Computed values

Crystal & Symmetry & Theory & Result \\
\hline
hexagonal AlCu & P$\bar{6}$m2, #187 & PET-MAD-S 1.6 (machine-learned potential) & unit cell volume (2 atoms) 26.62 Å³ \\
hexagonal YPt$_3$B$_2$ & P6/mmm, #191 & r2SCAN & volume of the unit cell 84.43 Å³; number of formula units Z 1 \\
Co2Ni & Pnma & r2SCAN & cell volume V 127.7 Å³; number of atoms in the cell 12 \\
B11 TiAg & - & PET-OMAD-S (machine-learned potential) & cell volume V (4 atoms) 66.07 Å³; volume per atom 16.52 Å³ \\
D03 Cu$_3$Al & - & PBE & cell volume (Z = 4) 201.1 Å³ \\
ScSbIn2O6 & R3 & PBEsol & volume of the conventional unit cell (hexagonal axes, Z = 6) 779.6 Å³ \\
Be3H4Cl2 & P1 & HSE06 & unit-cell volume (Z = 1) 120.2 Å³; volume per atom 13.36 Å³ \\
cubic zirconium ditelluride (ZrTe$_2$) & Pa$\bar{3}$, #205 & PBE+D3(BJ) & conventional cell volume 352.9 Å³; number of atoms in the cell 12 \\
cubic PtGaGe & F$\bar{4}$3m, #216 & r2SCAN & unit-cell volume (12 atoms) 212.5 Å³ \\
orthorhombic K$_2$TaNbO$_6$ & Amm2, #38 & r2SCAN & conventional cell volume 257.1 Å³; number of atoms in the cell 20 \\
trigonal MnCuZn & P$\bar{3}$m1, #164 & r2SCAN & unit cell volume 79.98 Å³; number of atoms in the cell 6 \\
triclinic Li$_6$Mn$_2$ON$_2$S & P$\bar{1}$, #2 & r2SCAN & volume of the conventional unit cell (24 atoms) 277.9 Å³ \\
RbLiCaTe2 & I-4m2 & optPBE-vdW & unit-cell volume 371.6 Å³; number of formula units Z 2; volume per atom 37.16 Å³ \\
dimorphite (tetraarsenic trisulfide) & - & r²SCAN+rVV10 & unit cell volume 730.0 Å³; number of atoms in the cell 28 \\
K2InBiI6 & R3 & LDA & volume of the unit cell (hexagonal axes) 1290 Å³; number of formula units Z 3 \\
monoclinic ferric oxide (Fe$_2$O$_3$) & C2/m, #12 & r²SCAN+U+rVV10 & unit cell volume (20 atoms) 219.8 Å³; volume per atom 10.99 Å³ \\
Sr3Ca & Imm2 & r2SCAN & conventional cell volume 425.3 Å³; number of formula units Z 2; volume per atom 53.16 Å³ \\
tetragonal CaCu$_4$P$_2$ & P4$_2$/mnm, #136 & r²SCAN+rVV10 & cell volume 196.1 Å³; number of formula units Z 2; volume per atom 14.01 Å³ \\
cubic Fr$_2$RbInI$_6$ & Fm$\bar{3}$m, #225 & r²SCAN+rVV10 & unit cell volume 1974 Å³; number of atoms in the cell 40; volume per atom 49.34 Å³ \\
Pb2CoHgO4 & P4/mmm & PET-OMat-S (machine-learned potential) & cell volume 153.0 Å³; number of atoms in the cell 8 \\
rhombohedral Cs$_2$Mn$_3$SnF$_{12}$ & R$\bar{3}$m, #166 & PBE+U & volume of the conventional unit cell (hexagonal axes) 1028 Å³; number of atoms in the cell 54 \\
rhombohedral magnesium germanium nitride (MgGeN$_2$) & R3m, #160 & revPBE+D3(BJ) & cell volume (hexagonal axes, Z = 3) 145.8 Å³ \\
triclinic Mg$_3$Zn$_3$S$_5$Se & P1, #1 & PBEsol & unit cell volume 256.3 Å³; number of atoms in the cell 12; volume per atom 21.36 Å³ \\
monoclinic K$_2$FeVO$_5$ & P2$_1$, #4 & r²SCAN+U & volume of the conventional unit cell 329.8 Å³; number of formula units Z 2; volume per atom 18.32 Å³ \\